According to HSE06 with spin–orbit coupling, conduction-band electrons in disodium tellurate [Pbcn] has a maximum PF/τ at 300 K of 3.0 ×10¹⁰ W/(m K² s), a maximum PF/τ at 600 K of 8.6 ×10¹⁰ W/(m K² s) and a maximum PF/τ at 900 K of 14 ×10¹⁰ W/(m K² s).
According to r²SCAN with spin–orbit coupling, valence-band holes in AuAlTe<sub>2</sub> [Pccm] has a largest ratio of power factor to scattering time at 300 K with a thermopower of at least 100 μV/K in magnitude of 3.3 ×10¹⁰ W/(m K² s) and a largest ratio of power factor to scattering time at 600 K with a thermopower of at least 100 μV/K in magnitude of 21 ×10¹⁰ W/(m K² s).